Gd3Ni6Al2 (Im-3m)
functional: DFT-r2SCAN
volume of the unit cell: 708.4 Å³
number of atoms in the cell: 44

iridium monoboride (Pnma)
functional: MACE-MPA-0 (machine-learned potential)
unit cell volume: 89.08 Å³
number of atoms in the cell: 8

Th3B2N3 (Cmmm)
functional: r²SCAN+rVV10
unit cell volume: 230.1 Å³
number of formula units Z: 2

La2Ni2Al (Immm)
functional: DFT-PBEsol
unit-cell volume (10 atoms): 200.5 Å³

RuBe (Pm-3m)
functional: DFT-PBEsol
unit cell volume: 21.00 Å³
number of formula units Z: 1
volume per atom: 10.50 Å³

Pb3TiZr2O9 (Cmmm)
functional: WC
conventional cell volume (Z = 2): 410.2 Å³

NaHHf2O5 (Cm)
functional: SevenNet-0 (machine-learned potential)
cell volume V: 231.7 Å³
number of formula units Z: 2

wurtzite CdTe (P63mc)
functional: DFT-r2SCAN
cell volume V: 141.2 Å³
number of formula units Z: 2

MgFeF4 (Cmmm)
functional: r²SCAN+U
unit cell volume: 139.0 Å³
number of atoms in the cell: 12

RbNbCl6 (C2/c)
functional: r²SCAN+rVV10
cell volume V: 851.5 Å³
number of atoms in the cell: 32

HfMoAs2O2 (C2/m)
functional: DFT-r2SCAN
unit cell volume (Z = 4): 392.5 Å³

CsCdIrCl6 (P312)
functional: DFT-PBEsol
unit-cell volume: 280.3 Å³
number of atoms in the cell: 9
volume per atom: 31.15 Å³

ZrTiGe2O8 (Immm)
functional: DFT-r2SCAN
cell volume: 252.2 Å³
number of formula units Z: 2

TiMn4Mo (F-43m)
functional: TPSS
unit cell volume (24 atoms): 292.7 Å³

VMnCo6 (P-6m2)
functional: PET-OMat-S (machine-learned potential)
cell volume: 85.05 Å³
number of atoms in the cell: 8

CuAu6In2 (C2/m)
functional: DFT-r2SCAN
volume of the conventional unit cell (Z = 2): 319.7 Å³